DFT results

| Crystal | Space group | Method | Result |
|---|---|---|---|
| Nb3 Sb2 Te5 | #217 | r2SCAN meta-GGA | unit cell volume (Z = 4) 968.0 Å³; volume per atom 24.20 Å³ |
| zinc-blende AlAs | F-43m | PBE+D3(BJ) | unit cell volume 182.1 Å³; number of atoms in the cell 8 |
| TaSe2 | P63/mmc | PBE+D3(BJ) | conventional cell volume (Z = 2) 128.9 Å³ |
| Pt3 S3 Se1 Te4 Ti1 | #8 | r2SCAN+D3(BJ) | conventional cell volume (24 atoms) 550.4 Å³; volume per atom 22.93 Å³ |
| Cd1 Ta2 | #139 | LAK | unit cell volume (Z = 2) 120.3 Å³; volume per atom 20.05 Å³ |
| Li2 Mn1 N1 | #191 | r2SCAN meta-GGA | conventional cell volume 44.88 Å³; number of atoms in the cell 4; volume per atom 11.22 Å³ |
| C1 Ni1 O3 | #167 | r2SCAN meta-GGA | unit cell volume (hexagonal axes) 267.6 Å³; number of atoms in the cell 30 |
| Ba1 Sn4 Sr1 | #10 | BEEF-vdW | unit cell volume 215.9 Å³; number of atoms in the cell 6; volume per atom 35.99 Å³ |
| DyAgCu3Au | Cm | r2SCAN meta-GGA | unit cell volume 193.1 Å³; number of formula units Z 2 |
| cryolite-type Na<sub>3</sub>CrF<sub>6</sub> | - | r2SCAN+U | unit cell volume (Z = 2) 242.8 Å³ |
| PtCuPTe2 | Cmc21 | HSE06 hybrid DFT | unit cell volume (Z = 4) 429.1 Å³; volume per atom 21.46 Å³ |
| Cl8 Np1 Pu2 | #12 | r2SCAN+rVV10 | unit cell volume (22 atoms) 558.8 Å³ |
| Al1 Pd7 | #2 | DFT (PBEsol) | volume of the conventional unit cell 115.1 Å³; number of atoms in the cell 8; volume per atom 14.39 Å³ |
| Hg1 S4 Se2 Zn5 | #156 | Stillinger-Weber (force field) | cell volume (12 atoms) 260.1 Å³; volume per atom 21.67 Å³ |
| In2Al4Sb3As3 | P3m1 | r2SCAN meta-GGA | unit-cell volume (Z = 1) 334.1 Å³ |
| Cs2 I4 Te1 | #139 | PET-MAD-S 1.6 (machine-learned potential) | unit-cell volume 744.8 Å³; number of formula units Z 2 |